Calculated properties

According to r²SCAN, PtRhBa<sub>4</sub> (#14) has an electrons per atom (filled shells, Ba 5p) of 6.0, a band centre from the Fermi level (filled shells, Ba 5p) of -13.84 eV, an electrons per atom (filled shells, Rh 4d) of 9.1, a band centre from the Fermi level (filled shells, Rh 4d) of -1.47 eV, an electrons per atom (filled shells, Pt 5d) of 9.5 and a band centre from the Fermi level (filled shells, Pt 5d) of -2.72 eV.
At the r2SCAN with HSE06 band edges level, P on Si's site in Pr5Si2O8(SeO3)3F (P-1) (site 2i at 0.12 0.72 0.38) (remark: 4f levels left out) shows a transition level above valence band (+1/0) of 3.73 eV, a transition level below conduction band (+1/0) of 1.85 eV, a transition level above valence band (0/-1) of 3.89 eV and a transition level below conduction band (0/-1) of 1.69 eV.